First-principles data

[TM] MnTl2F6 [P-3m1]: ΔHf = -2.30 eV atom⁻¹
[SevenNet-l3i5+D3(BJ) (machine-learned potential)] HfZr4S3Se7 [P3m1]: min. optical phonon freq. at Γ (imag. as negative) = 15.21 cm⁻¹
[r2SCAN and r2SCAN+rVV10] Ba2P7Br [P21/m]: static dielectric constant ε0 = 11.2
[r2SCAN meta-GGA] IrFe3Zr2 [R-3m]: stiffness matrix element C11 = 265 GPa, stiffness matrix element C12 = 103 GPa, stiffness matrix element C13 = 106 GPa, stiffness matrix element C33 = 314 GPa, stiffness matrix element C44 = 85.3 GPa, stiffness matrix element C14 = 20.8 GPa
[HSE06 hybrid DFT] sodium fluoride (NaF), Schottky pair, rock-salt: formation energy in the dilute limit (unbound, fully charged defects) = 2.82 eV
[HSE06+D3(BJ)] ZrHf3Se8 [R-3m]: cell volume per atom = 24.2 A^3/atom
[PBE0] α-quartz SiO2 [P3221], vacancy of Si next to interstitial Li (remark: the host may rearrange around v_Si–Li_i(-1); the host may rearrange around v_Si(-2)): Eb (v_Si^-2 + Li_i^+1 -> (v_Si–Li_i)^-1, positive if bound) = 3.95 eV
[r2SCAN+rVV10] MgLaKBr6 [P-31c]: cell volume per atom = 34.8 A^3/atom
[r2SCAN+rVV10 with HSE06 band edges] SnGeTe2 [R3m], native Te interstitial, in the growth regime where the defect forms most readily (remark: further charges may be stable): formation energy (EF = Eg/2) = 1.19 eV
[r2SCAN+rVV10] ScBr3 [R-3]: highest phonon frequency ω_max = 325 cm⁻¹, maximum ωLO(Γ) = 325 cm⁻¹, mean phonon frequency = 136 cm⁻¹, first-moment Debye temperature = 262 K, maximum phonon gap = 17 cm⁻¹, zero-point energy (ZPE) = 25.4 meV/atom
[HSE06 hybrid DFT] TaLiO2 [P63/mmc], H at an interstitial site: (+1/−1) defect level above the top of the valence band = 1.81 eV, (+1/−1) defect level below the bottom of the conduction band = 0.89 eV
[r2SCAN+rVV10] C8H16CuIN4S2 [C2/c]: cell volume per atom = 10.6 A^3/atom
[r2SCAN meta-GGA] PdNb5Li2 [Cmmm]: magnetic moment per atom = 0.00 μB per atom
[rev-vdW-DF2] Mo3Nb4TiTe [P4/nmm]: mass per unit volume = 8.64 g/cm3, E_hull (compound itself excluded from the hull) = 67 meV/atom, N(EF) = 0.55 per eV per atom
[r2SCAN+rVV10 with HSE06 band edges] palladium(II) selenite (PdSeO3) [C2/m], H at an interstitial site, equilibrated with the crystal's decomposition phases (remark: further charges may be stable): formation energy (EF = Eg/2) = 1.07 eV
[HSE06 + spin-orbit coupling] cubic trihafnium tetranitride [I-43d], negative charge carriers (e⁻): maximum PF/τ at 300 K = 5.1 ×10¹⁰ W/(m K² s), maximum PF/τ at 600 K = 14 ×10¹⁰ W/(m K² s), maximum PF/τ at 900 K = 25 ×10¹⁰ W/(m K² s)